CoPd2O6 (P-31m, #162); r2SCAN+U+rVV10 shifted to the HSE06 gap; long-wavelength index of refraction 2.98; electronic part of the relative permittivity (εel) 8.85; RI at 589 nm 3.36; Δn (long-wavelength limit) 0.736; 589 nm birefringence 0.896; photon energy hν at the 1 per micron onset of direct absorption 2.61 eV
KCuAlF6 (Pnma, #62); r2SCAN; effective electron mass in the a direction 7.9 m₀; electron effective mass along b 30 m₀; electron effective mass along c 33 m₀
CsVO2Cl2 (Pnma); r2SCAN+rVV10; shear modulus 6 GPa; Young's modulus 17 GPa
TlGdCu2F8 (I422); r2SCAN; conduction-band effective mass parallel to the ab plane 10 m₀; electron effective mass along c 4.3 m₀
ScTiSe3 (C2/m, #12); HSE06; calculated direct band gap 1.29 eV
Ar (100) on top of PbClF (001); r2SCAN+rVV10; separation work 0.10 J/m^2; shortest nearest-neighbour distance across the interface 3.70 angstrom; potential step due to the interface dipole -0.10 eV
cubic double perovskite strontium aluminum niobate, uniaxial strain ∥ [110]: +1.6%, transverse dimensions constant; r2SCAN+D3(BJ)-ATM (remark: without LO-TO splitting); top zone-centre optical mode 838 cm-1
PaNS (P4/nmm, #129); r2SCAN shifted to the HSE06 gap; long-wavelength index of refraction 3.52; electronic part of the relative permittivity (εel) 12.4; RI at 589 nm 4.11; Δn (long-wavelength limit) 0.216; 589 nm birefringence 0.145; photon energy hν at the 1 per micron onset of direct absorption 1.32 eV
RhPdB (Fdd2, #43); r2SCAN; electric field gradient Vzz at Rh -2.68 ×10²¹ V/m²; Rh quadrupolar asymmetry parameter ηQ 1; electric field gradient Vzz at Pd -1.01 ×10²¹ V/m²; Pd quadrupolar asymmetry parameter ηQ 0.49; Pd NQCC (absolute value) 16.1 MHz; highest-frequency Pd NQR line 4.63 MHz
Ni6SnS2 (I4mm, #107); r2SCAN; electronic density of states at the Fermi level N(EF) 0.55 per eV per atom
Sr3Ta2MoO9 (P-3m1, #164); HSE06; max abs(m) in Mo atomic spheres 1.41 Bohr magnetons; max abs(m) in Ta atomic spheres 0.10 Bohr magnetons
LuAP (Imma, #74); r2SCAN with spin–orbit coupling; valence-band spin-splitting energy 0.00 meV; linear spin-splitting coefficient for holes 0.00 eV Å; conduction band spin-splitting energy 0.00 meV; CB spin-splitting coefficient α 0.00 eV Å